DFT results

We ran r2SCAN meta-GGA on orthorhombic GaPd$_{3}$Ba$_{2}$ (space group Cmcm) and found that its energy above hull is 83 meV/atom, its cohesive energy is 3.80 eV/atom, its states at Fermi level is 0.36 per eV per atom, its unenhanced Sommerfeld coefficient is 5.04 mJ/(mol K²) and its density is 6.99 g/cm³.
We ran r2SCAN meta-GGA on tetragonal Zn$_{2}$LaGe (space group P4/mmm) and found that its energy above hull is 334 meV/atom, its cohesive energy is 2.99 eV/atom, its states at Fermi level is 0.39 per eV per atom, its unenhanced Sommerfeld coefficient is 3.72 mJ/(mol K²) and its density is 6.55 g/cm³.
We ran r2SCAN meta-GGA on orthorhombic In$_{2}$Pd$_{3}$Mn (space group Cmmm) and found that its energy above hull is 14 meV/atom, its cohesive energy is 3.94 eV/atom, its states at Fermi level is 0.31 per eV per atom, its unenhanced Sommerfeld coefficient is 4.44 mJ/(mol K²) and its density is 10.04 g/cm³.
When orthorhombic AuSiTe (space group Pnma) is calculated with r2SCAN+rVV10, the energy above hull is 73 meV/atom, the cohesive energy is 3.69 eV/atom, the states at Fermi level is 0.19 per eV per atom, the unenhanced Sommerfeld coefficient is 1.32 mJ/(mol K²), the density is 7.53 g/cm³ and the formation energy with spin-orbit coupling is 0.021 eV/atom.